Calculated properties

crystal; space group; theory; remark; result
monoclinic LaY5N6; No. 12; r2SCAN; -; "unit-cell volume 368.0 Å³; number of formula units Z 2"
TiTaN2; P4/mmm; PBE; -; unit-cell volume (Z = 1) 40.89 Å³
tetragonal Y2TiPt4Al3; No. 115; r2SCAN; -; "unit-cell volume 184.9 Å³; number of atoms in the cell 10"
GeRuTe; P21/c; r2SCAN; -; "unit-cell volume 232.8 Å³; number of atoms in the cell 12"
rock salt barium selenide; -; optB88-vdW; -; "unit-cell volume 290.1 Å³; number of formula units Z 4"
orthorhombic PtCoNi14; No. 38; EAM (force field); -; "unit-cell volume 353.7 Å³; number of formula units Z 2; volume per atom 11.05 Å³"
rhombohedral Fr3Mn2O8; No. 166; r²SCAN+U; -; "unit-cell volume (hexagonal axes) 812.8 Å³; number of formula units Z 3"
trigonal BaCd2O3; No. 164; r2SCAN; -; unit-cell volume (6 atoms) 92.33 Å³
monoclinic MnRuP4; No. 10; MACE-MPA-0 (machine-learned potential); -; unit-cell volume (6 atoms) 83.87 Å³
orthorhombic RbDyPdO3; No. 44; PBEsol; -; "unit-cell volume (12 atoms) 174.0 Å³; volume per atom 14.50 Å³"
monoclinic Ta6Ru5Rh; No. 12; r2SCAN; -; "unit-cell volume 377.8 Å³; number of atoms in the cell 24"
monoclinic Zn6SSe5; No. 8; r2SCAN; -; "unit-cell volume 532.8 Å³; number of atoms in the cell 24"
Ba2AsI2; C2/m; r²SCAN+rVV10; -; "unit-cell volume 895.0 Å³; number of formula units Z 4"
triclinic Ni7Pd2As2; No. 2; r2SCAN; -; "unit-cell volume (11 atoms) 134.2 Å³; volume per atom 12.20 Å³"
monoclinic Ga2Al2As2PSb; No. 3; HISS; -; "unit-cell volume 186.9 Å³; number of atoms in the cell 8; volume per atom 23.36 Å³"
rhombohedral H3OBr; No. 160; r²SCAN+rVV10; doubtful: it relaxed to a cell whose proportions differ from the given one's by over 8%; "unit-cell volume (hexagonal axes) 185.7 Å³; number of atoms in the cell 15"
orthorhombic CaNbO2N (calcium niobium oxynitride); No. 26; r2SCAN; -; "unit-cell volume (Z = 4) 248.6 Å³; volume per atom 12.43 Å³"
tetragonal hafnium dihydride; -; LDA; -; "unit-cell volume (Z = 2) 49.73 Å³; volume per atom 8.289 Å³"
tetragonal Ag9Li; No. 123; MACE-MPA-0 (machine-learned potential); -; unit-cell volume (Z = 1) 176.6 Å³
Na2Li4AsSb; Pmm2; PET-MAD-S 1.6 (machine-learned potential); -; "unit-cell volume 166.8 Å³; number of formula units Z 1; volume per atom 20.85 Å³"
orthorhombic Ru3Co5; No. 65; r2SCAN; -; unit-cell volume (Z = 2) 195.2 Å³
YTaO4; Cmc21; PBEsol; -; "unit-cell volume 313.4 Å³; number of formula units Z 4; volume per atom 13.06 Å³"
monoclinic ZrVSe4; No. 7; PBEsol; -; "unit-cell volume 255.0 Å³; number of atoms in the cell 12"
monoclinic Mg2NiMnO4; No. 9; r²SCAN+U; -; "unit-cell volume (Z = 4) 309.1 Å³; volume per atom 9.660 Å³"
monoclinic Sn2ZnO3; No. 12; LAK; -; "unit-cell volume 410.4 Å³; number of formula units Z 4; volume per atom 17.10 Å³"
rhombohedral Cs2BiCu3F12; No. 166; r²SCAN+U; -; unit-cell volume (hexagonal axes, Z = 3) 922.3 Å³
monoclinic Mo2O3S3; No. 12; CHGNet 0.3.0 (machine-learned potential); doubtful: it relaxed to a cell whose proportions differ from the given one's by over 8%; unit-cell volume (16 atoms) 331.1 Å³
Al2CaS4; Fd-3m; PBE; -; "unit-cell volume 1192 Å³; number of atoms in the cell 56"
tetragonal Zn2AlPN4; No. 82; optB86b-vdW+U; -; unit-cell volume (Z = 2) 164.5 Å³
Ca5Al9; R-3m; r2SCAN; -; unit-cell volume (hexagonal axes, 42 atoms) 945.4 Å³
tetragonal Pb4SnSe5; No. 139; PET-OMat-S (machine-learned potential); -; unit-cell volume (Z = 2) 592.1 Å³
Y2ScAu3O6; C2/m; PBEsol; -; "unit-cell volume 366.0 Å³; number of formula units Z 2"